Calculated properties

r2SCAN meta-GGA gives orthorhombic thulium nickel phosphide TmNi₂P₂ in Pnma (remark: 4f moments left out) a net magnetic moment of 0.00 μB per formula unit.
r2SCAN meta-GGA predicts that monoclinic hafnium manganese silicide Hf₂Mn₃Si in C2/m has a net magnetic moment of 1.60 μB per formula unit.
r2SCAN+rVV10 gives monoclinic Gd(OH)₃·H₂O in P2₁ a net magnetic moment of 0.00 μB per formula unit.
r2SCAN+rVV10 predicts that orthorhombic bismuth molybdenum oxide Bi₂MoO₆ in Pca2₁ has a net magnetic moment of 0.00 μB per formula unit.
HSE06+D3 predicts that tetragonal AgCuBeSnTe₄ in I-4 has a net magnetic moment of 0.00 μB per formula unit.
r2SCAN meta-GGA predicts that tetragonal copper germanide Cu₁₉Ge in P4/mmm has a net magnetic moment of 0.00 μB per formula unit.
r2SCAN meta-GGA gives monoclinic calcium copper manganese selenide CaCuMnSe₃ in P2₁/m a net magnetic moment of 4.07 μB per formula unit.
RPBE gives trigonal Co₅Ni₃SiGe₃ in P3m1 (remark: another spin order may be lower) a net magnetic moment of 1.31 μB per formula unit.
r2SCAN meta-GGA predicts that tetragonal lanthanum nickel palladium arsenide La₂NiPd₄As₃ in P-4m2 has a net magnetic moment of 0.00 μB per formula unit.
r2SCAN+rVV10 predicts that Ba3VSe5 in I4/mcm has a net magnetic moment of 0.00 μB per formula unit.
HSE06 hybrid DFT predicts that monoclinic Fe-Co-Ni-Pd compound Fe₂Co₅Ni₄Pd in C2/m (remark: doubtful: the cells may be in different spin or electronic states, so their differences needn't come from the stated change; another spin order may be lower) has a net magnetic moment of 19.11 μB per formula unit.
GGA-PBE predicts that MnFe3 in P4/mmm (remark: other calculations of this phase find no net moment) has a net magnetic moment of 6.96 μB per formula unit.
r2SCAN meta-GGA gives tetragonal chromium cobalt indium carbide CrCo₂InC in P4/mmm a net magnetic moment of 4.11 μB per formula unit.
optB88-vdW predicts that Mn3CoPdNi in P4mm (remark: another spin order may be lower) has a net magnetic moment of 13.43 μB per formula unit.
r2SCAN+rVV10 predicts that monoclinic niobium ruthenium sulfide NbRuS₄ in C2/m has a net magnetic moment of 0.00 μB per formula unit.
r2SCAN+D3(BJ) gives Sn2V2STe7 in P3m1 (remark: another spin order may be lower) a net magnetic moment of 2.10 μB per formula unit.